DFT results

Formula	Symmetry	Case	Theory	Result
InGa7Se11	P1	temperature: 300	Boltzmann equation in the hybrid HSE06	average lattice thermal conductivity at 300 K from the Boltzmann transport equation (HSE06) 0.91 W m-1 K-1; lattice thermal conductivity along the least conductive direction at 300 K (BTE, HSE06) 0.80 W m-1 K-1; HSE06 Boltzmann-transport lattice thermal conductivity anisotropy (highest/lowest direction) at 300 K 1.26; mode-averaged relative phonon linewidth ⟨Γ/ω⟩ (HSE06 + BTE, 300 K) 2.10 %; relative weight of the Wigner coherence term in κ_lat at 300 K (BTE with the HSE06 hybrid functional) 14.00 %
BaMgAsH	P4/nmm	temperature: 300	Boltzmann equation in the hybrid HSE06	average lattice thermal conductivity at 300 K from the Boltzmann transport equation (HSE06) 5.41 W m-1 K-1; κ_L along the lowest-κ_L direction (HSE06, 300 K) 2.62 W m-1 K-1; lattice thermal conductivity anisotropy κ_max/κ_min at 300 K (HSE06) 2.6; HSE06 average phonon linewidth-to-frequency ratio at 300 K 1.5 %; relative weight of the Wigner coherence term in κ_lat at 300 K (BTE with the HSE06 hybrid functional) 1.23 %
rhombohedral Al4C3	-	temperature: 300	Boltzmann equation in the hybrid HSE06	average lattice thermal conductivity at 300 K from the Boltzmann transport equation (HSE06) 29.36 W m-1 K-1; lattice thermal conductivity along the least conductive direction at 300 K (BTE, HSE06) 28.85 W m-1 K-1; HSE06 Boltzmann-transport lattice thermal conductivity anisotropy (highest/lowest direction) at 300 K 1.03; mode-averaged relative phonon linewidth ⟨Γ/ω⟩ (HSE06 + BTE, 300 K) 1.20 %; relative weight of the Wigner coherence term in κ_lat at 300 K (BTE with the HSE06 hybrid functional) 1.00 %